Simulation summary

| Crystal | Space group | Functional | Result |
|---|---|---|---|
| KH3F4 | R-3c | DFT-r2SCAN | energy above the ground-state hull 0.0 meV atom⁻¹; cohesive energy per atom 3.50 eV/atom; theoretical density 2.13 g/cm^3 |
| orthorhombic CsRbPtTe2 | Imm2 | r2SCAN+rVV10 | energy above the ground-state hull 7 meV atom⁻¹; cohesive energy per atom 3.50 eV/atom; theoretical density 6.16 g/cm^3; ΔHf (incl. SOC) -0.932 eV/atom |
| monoclinic RbLiCu2(SO4)2(OH)·H2O | Cm | r2SCAN+U | energy above the ground-state hull 57 meV atom⁻¹; theoretical density 3.31 g/cm^3 |
| tetragonal La5AuSi2 | I4/mcm | DFT-r2SCAN | energy above the ground-state hull 27 meV atom⁻¹; cohesive energy per atom 4.71 eV/atom; theoretical density 6.78 g/cm^3; ΔHf (incl. SOC) -0.667 eV/atom |
| monoclinic In2GeI8 | C2/m | r2SCAN+rVV10 | energy above the ground-state hull 30 meV atom⁻¹; cohesive energy per atom 2.41 eV/atom; theoretical density 4.79 g/cm^3; ΔHf (incl. SOC) -0.490 eV/atom |
| tetragonal K4ReO5 | I4 | DFT-r2SCAN | energy above the ground-state hull 50 meV atom⁻¹; cohesive energy per atom 4.31 eV/atom; theoretical density 3.98 g/cm^3; ΔHf (incl. SOC) -1.790 eV/atom |
| NaOsF6 | Fm-3m | DFT-r2SCAN | energy above the ground-state hull 7 meV atom⁻¹; cohesive energy per atom 4.15 eV/atom; theoretical density 3.79 g/cm^3; ΔHf (incl. SOC) -2.348 eV/atom |
| rhombohedral Ag3PuCl6 | R-3 | r2SCAN+rVV10 | energy above the ground-state hull 52 meV atom⁻¹; cohesive energy per atom 3.47 eV/atom; theoretical density 5.11 g/cm^3; ΔHf (incl. SOC) -1.342 eV/atom |
| monoclinic Rb2CeYS4 | P2/m | r2SCAN+rVV10 | energy above the ground-state hull 7 meV atom⁻¹; cohesive energy per atom 4.98 eV/atom; theoretical density 3.87 g/cm^3 |
| triclinic C17H20N2O | P1 | r2SCAN+rVV10 | energy above the ground-state hull 132 meV atom⁻¹; cohesive energy per atom 4.87 eV/atom; theoretical density 1.30 g/cm^3 |
| monoclinic Na2CuMnF8 | C2/m | r2SCAN+U | energy above the ground-state hull 35 meV atom⁻¹; theoretical density 3.46 g/cm^3 |
| rhombohedral KCo2RhCl8 | R-3 | r2SCAN+U+rVV10 | energy above the ground-state hull 79 meV atom⁻¹; theoretical density 3.22 g/cm^3 |
| monoclinic NaTcBr5 | C2/c | r2SCAN+rVV10 | energy above the ground-state hull 40 meV atom⁻¹; cohesive energy per atom 3.05 eV/atom; theoretical density 4.33 g/cm^3 |
| hexagonal Ca3AsP2 | P-62m | r2SCAN+rVV10 | energy above the ground-state hull 10 meV atom⁻¹; cohesive energy per atom 4.08 eV/atom; theoretical density 2.89 g/cm^3 |
| orthorhombic Ca3GaSb3 | Cmce | r2SCAN+rVV10 | energy above the ground-state hull 16 meV atom⁻¹; cohesive energy per atom 3.56 eV/atom; theoretical density 4.41 g/cm^3; ΔHf (incl. SOC) -0.977 eV/atom |
| trigonal RbPuSnI6 | P312 | r2SCAN+U | energy above the ground-state hull 10 meV atom⁻¹; theoretical density 4.45 g/cm^3 |